Calculations on interstitial H in AgZn2InTe4 in I-42m (in the growth that favours it most) with r2SCAN+rVV10 with HSE06 band edges yield a formation energy with Fermi level at valence band top (charge +1) of 1.17 eV and a formation energy with Fermi level at valence band top (charge -1) of 2.89 eV.

Calculations on Mg$_{\mathrm{Ga}}$ in Ga$_4$Sr$_3$O$_9$ in P$\bar{1}$ (2i, frac. coords. 0.39 0.17 0.8, growth conditions minimizing the defect's E$_{form}$) with r2SCAN with HSE06 band edges yield a formation energy with Fermi level at valence band top (charge +1) of 1.41 eV, a formation energy with Fermi level at valence band top (charge 0) of 1.37 eV and a formation energy with Fermi level at valence band top (charge -1) of 2.90 eV.

With r2SCAN with HSE06 band edges, we obtain for V$_{\mathrm{Na}}$ in Na$_3$SbO$_3$ in I$\bar{4}$3m (under the most favorable growth conditions for the defect) (remark: further charges may be stable) a formation energy with Fermi level at valence band top (charge 0) of 1.90 eV and a formation energy with Fermi level at valence band top (charge -1) of 3.14 eV.

Calculations on V$_{\mathrm{O}}$ in Al$_2$Ga$_2$As$_2$O$_9$ in Pbam (2c site (0, 0.5, 0), most favorable growth conditions for this defect) with r2SCAN with HSE06 band edges yield a formation energy with Fermi level at valence band top (charge 0) of 1.75 eV, a formation energy with Fermi level at valence band top (charge -1) of 6.06 eV and a formation energy with Fermi level at valence band top (charge -2) of 10.55 eV.

With r2SCAN with HSE06 band edges, we obtain for Sb$_{\mathrm{Sn}}$ in SnSrF$_6$ in Fm$\bar{3}$m (under the most favorable growth conditions for the defect) a formation energy with Fermi level at valence band top (charge +1) of -4.42 eV and a formation energy with Fermi level at valence band top (charge -1) of 7.09 eV.

Calculations on Si$_{\mathrm{N}}$ in Hf$_2$N$_2$S in P$\bar{3}$m1 (under the most favorable growth conditions for the defect) with r2SCAN with HSE06 band edges (remark: further charges may be stable) yield a formation energy with Fermi level at valence band top (charge +3) of 1.61 eV, a formation energy with Fermi level at valence band top (charge +2) of 2.74 eV, a formation energy with Fermi level at valence band top (charge +1) of 3.91 eV, a formation energy with Fermi level at valence band top (charge 0) of 5.35 eV and a formation energy with Fermi level at valence band top (charge -1) of 6.94 eV.

Calculations on H$_{\mathrm{i}}$ in InScAg$_2$O$_4$ in P$\bar{3}$m1 (reservoirs: phases into which the host would decompose) with r2SCAN with HSE06 band edges yield a formation energy with Fermi level at valence band top (charge +1) of 0.17 eV, a formation energy with Fermi level at valence band top (charge 0) of 2.29 eV and a formation energy with Fermi level at valence band top (charge -1) of 4.80 eV.

Calculations on Al on Mg's site in Mg6SnO8 in Fm-3m (in the growth that favours it most) with r2SCAN with HSE06 band edges (remark: further charges may be stable; The perfect crystal gains by a distortion that a defect or a carrier set off in another calculation, so it is probably unstable at 0 K, and these numbers are for the undistorted form) yield a formation energy with Fermi level at valence band top (charge +1) of -2.25 eV.

With r2SCAN with HSE06 band edges, we obtain for V$_{\mathrm{Cu}}$ in Cu$_2$Mg$_2$Sr$_3$As$_4$ in P$\bar{3}$m1 (under the most favorable growth conditions for the defect) a formation energy with Fermi level at valence band top (charge 0) of 0.15 eV and a formation energy with Fermi level at valence band top (charge -1) of 0.17 eV.

Calculations on Sm$_{\mathrm{Hg}}$ in HgCu$_2$GeSeS$_3$ in Cm (under the most favorable growth conditions for the defect) with r2SCAN with HSE06 band edges yield a formation energy with Fermi level at valence band top (charge +1) of 0.75 eV and a formation energy with Fermi level at valence band top (charge 0) of 1.68 eV.

With r2SCAN with HSE06 band edges, we obtain for V$_{\mathrm{Mo}}$ in MoMgN$_2$ in P6$_3$/mmc (under the most favorable growth conditions for the defect) (remark: further charges may be stable) a formation energy with Fermi level at valence band top (charge -1) of 5.75 eV, a formation energy with Fermi level at valence band top (charge -2) of 6.12 eV, a formation energy with Fermi level at valence band top (charge -3) of 7.04 eV and a formation energy with Fermi level at valence band top (charge -4) of 8.38 eV.

Calculations on V on Zr's site in ZrNBr in R-3m (in the growth that favours it most) with r2SCAN+rVV10 with HSE06 band edges yield a formation energy with Fermi level at valence band top (charge 0) of 1.62 eV and a formation energy with Fermi level at valence band top (charge -1) of 3.23 eV.

With r2SCAN with HSE06 band edges, we obtain for P$_{\mathrm{Si}}$ in chalcopyrite-type BeSiP$_2$ (under the most favorable growth conditions for the defect) a formation energy with Fermi level at valence band top (charge +1) of -0.48 eV and a formation energy with Fermi level at valence band top (charge 0) of 1.32 eV.

With r2SCAN with HSE06 band edges, we obtain for Bi$_{\mathrm{Ag}}$ in Cr$_2$BiAgO$_8$ in I$\bar{4}$ (reservoirs: phases into which the host would decompose) (remark: further charges may be stable; By its imaginary polar vibration the perfect crystal would distort at 0 K, and these numbers are for the undistorted form) a formation energy with Fermi level at valence band top (charge +2) of -3.69 eV.

With r2SCAN with HSE06 band edges, we obtain for interstitial Na in monoclinic ZrO2 in P21/c (in the growth that favours it most) (remark: further charges may be stable) a formation energy with Fermi level at valence band top (charge +1) of -1.85 eV and a formation energy with Fermi level at valence band top (charge 0) of 2.84 eV.

Calculations on F$_{\mathrm{O}}$ in TaLiO$_2$ in P6$_3$/mmc (under the most favorable growth conditions for the defect) with r2SCAN with HSE06 band edges (remark: further charges may be stable) yield a formation energy with Fermi level at valence band top (charge +1) of 1.32 eV, a formation energy with Fermi level at valence band top (charge 0) of 2.71 eV and a formation energy with Fermi level at valence band top (charge -1) of 4.16 eV.